First-principles data

ordered SrZn$_{0.5}$Cd$_{1.5}$GeSi [C2, monoclinic] by PBEsol → unit-cell volume (20 atoms) 433.4 Å³, volume per atom 21.67 Å³
Dy2S3 [Pnma] by r2SCAN → unit cell volume (Z = 4) 429.6 Å³, volume per atom 21.48 Å³
austenite (iron) by r2SCAN → unit cell volume 48.52 Å³, number of atoms in the cell 4, volume per atom 12.13 Å³
GaLaRh [C2/m, monoclinic] by SevenNet-l3i5 (machine-learned potential) (remark: doubtful: it relaxed to a cell whose proportions differ from the given one's by over 8%) → cell volume 257.0 Å³, number of atoms in the cell 12
N$_{4}$TiZr$_{3}$ [I4/mmm, tetragonal] by PBEsol → unit cell volume 180.1 Å³, number of formula units Z 2
BaO$_{2}$Pd [P4/mmm, tetragonal] by PBE (remark: doubtful) → unit-cell volume (Z = 1) 65.93 Å³, volume per atom 16.48 Å³
ordered Sn$_{0.5}$Ge$_{0.5}$ [P6$_{3}$mc, hexagonal] by PET-OMAD-S (machine-learned potential) → cell volume 114.0 Å³, number of atoms in the cell 4
CaCd$_{2}$GeSi [I4mm, tetragonal] by r2SCAN → conventional cell volume (10 atoms) 222.1 Å³
In$_{2}$O$_{3}$ (indium(III) oxide) [C2/m, monoclinic] by r2SCAN → cell volume 263.9 Å³, number of atoms in the cell 20
NaGeH$_{3}$ (germylsodium) [P2$_{1}$/m, monoclinic] by LDA → cell volume (10 atoms) 123.7 Å³, volume per atom 12.37 Å³
MgNi$_{2}$O$_{3}$ [C2/c, monoclinic] by r2SCAN (remark: not the ground state) → volume of the unit cell (Z = 4) 219.9 Å³
Hf3Rh4Hg2 [I4/mmm] by r2SCAN+rVV10 → unit cell volume (Z = 2) 317.0 Å³
CuNbZr [P4/nmm, tetragonal] by r2SCAN → unit cell volume 105.0 Å³, number of formula units Z 2, volume per atom 17.50 Å³
AgI$_{4}$In [P2/m, monoclinic] by MACE-MPA-0+D3(BJ) (machine-learned potential) → cell volume (Z = 1) 203.9 Å³
Pd$_{2}$SnSr$_{2}$ [Fdd2, orthorhombic] by r2SCAN → cell volume V 1037 Å³, number of formula units Z 8
KLaO$_{2}$ [R$\bar{3}$m, rhombohedral] by SevenNet-0+D3(BJ) (machine-learned potential) → unit-cell volume (hexagonal axes, 12 atoms) 220.4 Å³, volume per atom 18.37 Å³